{"compound": "CoP2O6", "space_group": "C2/c", "method": "r2SCAN+U", "E_above_hull [meV/atom]": 0.0, "mass density [g/cm^3]": 3.36}
{"compound": "Rb4Cu3HgF12", "space_group": "Im-3m", "method": "r2SCAN+U", "E_above_hull [meV/atom]": 28, "mass density [g/cm^3]": 5.40, "energy of formation including the spin-orbit interaction [eV per atom]": -2.320}
{"compound": "RbNaGeO3", "space_group": "Pna21, orthorhombic", "method": "r2SCAN", "E_above_hull [meV/atom]": 0.0, "atomisation energy per atom [eV per atom]": 4.30, "mass density [g/cm^3]": 4.13}
{"compound": "hafnium fluoride", "space_group": "P21/c, monoclinic", "observed": "HfF4 (C2/c): cohesive energy = 5.97 eV per atom (heats of formation); HfF4 (monoclinic, C2/c): density = 7.13 g/cm³, formation enthalpy = -461.4 kcal/mol (298 K)", "method": "r2SCAN", "E_above_hull [meV/atom]": 0.0, "atomisation energy per atom [eV per atom]": 6.05, "mass density [g/cm^3]": 7.17, "energy of formation including the spin-orbit interaction [eV per atom]": -4.071}
{"compound": "ThS2Br2", "space_group": "C2/m, monoclinic", "method": "r2SCAN+rVV10", "E_above_hull [meV/atom]": 39, "atomisation energy per atom [eV per atom]": 4.76, "mass density [g/cm^3]": 4.85, "energy of formation including the spin-orbit interaction [eV per atom]": -1.660}
{"compound": "TlS2O6F2", "space_group": "P-3", "method": "r2SCAN+rVV10", "E_above_hull [meV/atom]": 52, "atomisation energy per atom [eV per atom]": 3.94, "mass density [g/cm^3]": 3.92, "energy of formation including the spin-orbit interaction [eV per atom]": -1.432}
{"compound": "zirconium(IV) selenide", "space_group": "P21/m, monoclinic", "observed": "ZrSe2 (P-3m1): cohesive energy = 5.09 eV per atom (heats of formation); ZrSe2 (hexagonal, P-3m1): density = 5.48 g/cm³", "method": "r2SCAN", "E_above_hull [meV/atom]": 72, "atomisation energy per atom [eV per atom]": 5.09, "mass density [g/cm^3]": 5.84}
{"compound": "CsNaMgI4", "space_group": "P21/m", "method": "r2SCAN+rVV10", "E_above_hull [meV/atom]": 49, "atomisation energy per atom [eV per atom]": 2.79, "mass density [g/cm^3]": 3.88, "energy of formation including the spin-orbit interaction [eV per atom]": -1.412}